Calculated properties

Within r2SCAN meta-GGA, the (110) surface of V3CoNi2Si3 in P21/c is found to have a work function of 4.50 eV.
Within r2SCAN meta-GGA, CaMg₃In₄ in P4/mmm is found to have a quadrupole coupling size (In) of 42.7 MHz and a highest NQR line (In) of 6.94 MHz.
A Mg antisite on the Zn site (MgZn) in MgZn₇O₈ in Cm (at (0.58, 0, 0.67) on Wyckoff site 2a, growth optimized to form this defect) was studied in r2SCAN with HSE06 band edges, where its formation energy with Fermi level at valence band top (charge 0) equals 0.11 eV.
Within r2SCAN meta-GGA, MgBeO₂ in Pca2₁ is found to have a net moment of 0.00 μB per atom.
Within r2SCAN meta-GGA, Ba₂YV₃O₁₁ in P2₁/c is found to have a field gradient Vzz (Y) of -7.85 ×10²¹ V/m² and a field gradient's asymmetry (Y) of 0.51.
LaTiAsO in P4/nmm was studied in r2SCAN meta-GGA, where its mean Bader charge (La) equals 1.99 e, its mean Bader charge (Ti) equals 1.14 e, its mean Bader charge (As) equals -1.78 e and its mean Bader charge (O) equals -1.35 e.
Within r2SCAN meta-GGA, Ba₂PrRuO₆ in C2/m is found to have a hole mass (along b) of 2.0 m_e, a hole mass (along c) of 2.3 m_e and a hole mass (normal to the bc plane) of 33 m_e.
Within r2SCAN meta-GGA, AgPtO3 in R-3 is found to have a states at the Fermi level of 0.51 per eV per atom.
A chemically disordered alloy of Cu₂ZnSi₀.₆₆₇Ge₀.₃₃₃Te₄ in I4̄2m was studied in r2SCAN+rVV10, where its mean nearest neighbour distances (Si–Te) equals 2.56 Å and its mean nearest neighbour distances (Ge–Te) equals 2.63 Å.
Cs₈AmO₆ in R3̄ was studied in r2SCAN+rVV10, where its energy above hull equals 37 meV/atom, its cohesive energy equals 3.34 eV/atom, its density equals 5.72 g/cm³ and its formation energy with spin-orbit coupling equals -1.629 eV/atom.
La₂PdCu₅ in Cmcm was studied in r2SCAN meta-GGA, where its theoretical band gap equals 0.00 eV.
Within r2SCAN+SOC, LaCoAl₄ in Pmma (remark: The undoped crystal's own electrons and holes change the coefficient by 10 μV/K or more up to 10²⁰ per cm³ at 300 K, up to 10²¹ at 600 K and up to 10²¹ at 900 K, and the second set's often at heavier doping and lower temperature too. Those values, of which some even have their sign reversed, hang on the overlap, and on giving electrons and holes the same relaxation time. HSE06 gives these bands no gap) is found to have a undoped Seebeck coefficient (a, 300 K) of -8 μV/K, a undoped Seebeck coefficient (a, 600 K) of -22 μV/K, a undoped Seebeck coefficient (a, 900 K) of -27 μV/K, a undoped Seebeck coefficient (b, 300 K) of 3 μV/K, a undoped Seebeck coefficient (b, 600 K) of 2 μV/K and a undoped Seebeck coefficient (b, 900 K) of 4 μV/K.
BaSe₂S in Cc was studied in r2SCAN meta-GGA, where its r2SCAN gap without the coupling equals 1.94 eV.
TiNiRhGa in I4̄m2 was studied in r2SCAN meta-GGA, where its permittivity at 633 nm (ε1) equals 12 and its permittivity at 633 nm (ε2) equals 23.
Within r2SCAN+SOC, TaRu₃ in P6₃/mmc is found to have a density of states within about 0.4 eV of the Fermi level of 1.110 states/eV per atom.
Within SevenNet-0 (machine-learned potential), MgSn₅ in P6̄2m is found to have a lowest optical phonon at the zone centre (negative if imaginary) of 17.88 cm⁻¹.
CaNiAl₄ in Cmcm was studied in r2SCAN meta-GGA, where its colour CIELAB (L*) equals 81, its colour CIELAB (a*) equals 2, its colour CIELAB (b*) equals 0.00 and its colour CIELAB (C*) equals 2.
a-Ge₉Te₈₄S₇ was studied in r2SCAN+rVV10 (remark: a learned potential made the glass; this method failed its lab check; its conductivities tend to be low), where its Allen-Feldman thermal conductivity (100 K) equals 0.125 W/(m K), its Allen-Feldman thermal conductivity (150 K) equals 0.130 W/(m K), its Allen-Feldman thermal conductivity (200 K) equals 0.131 W/(m K), its Allen-Feldman thermal conductivity (250 K) equals 0.132 W/(m K), its Allen-Feldman thermal conductivity (400 K) equals 0.133 W/(m K) and its Allen-Feldman thermal conductivity (500 K) equals 0.133 W/(m K).
Rb₃Ca₂F₇ in I4/mmm was studied in r2SCAN meta-GGA, where its mean Bader basin volume (Rb) equals 26.6 Å³, its mean Bader basin volume (Ca) equals 11.2 Å³ and its mean Bader basin volume (F) equals 17.2 Å³.
Within r2SCAN meta-GGA, La₃PdAu₂ in Cmmm is found to have a states at the Fermi level per eV per atom of its element (La 5d) of 0.97, a states at the Fermi level per eV per atom of its element (La 4f) of 0.13, a states at the Fermi level per eV per atom of its element (Pd 4d) of 0.18 and a states at the Fermi level per eV per atom of its element (Au 5d) of 0.11.
Tl₃Mn₂ZrSe₆ in C2/m was studied in r2SCAN+rVV10, where its net moment equals 0.76 μB per atom.
Within r2SCAN+U, Ni4TiGeO8 in R3m is found to have a theoretical band gap of 2.24 eV.
NbPd3 on 4H-SiC(0001) was studied in r2SCAN meta-GGA, where its interface energy equals 1.35 J/m².
AgCuIn₂Se₄ in I4̄2m was studied in r2SCAN+SOC (remark: The undoped crystal's own electrons and holes change the coefficient by 10 μV/K or more up to 10¹⁹ per cm³ at 300 K, up to 10²⁰ at 600 K and up to 10²⁰ at 900 K, and the second set's often at heavier doping and lower temperature too. Those values, of which some even have their sign reversed, hang on the gap, and on giving electrons and holes the same relaxation time. r2SCAN usually makes a gap too narrow. HSE06 gives these bands a gap of 0.59 eV), where its undoped conductivity over relaxation time (300 K) equals 0.46 ×10¹⁸ per Ω m s, its undoped conductivity over relaxation time (600 K) equals 1.4 ×10¹⁸ per Ω m s and its undoped conductivity over relaxation time (900 K) equals 2.9 ×10¹⁸ per Ω m s.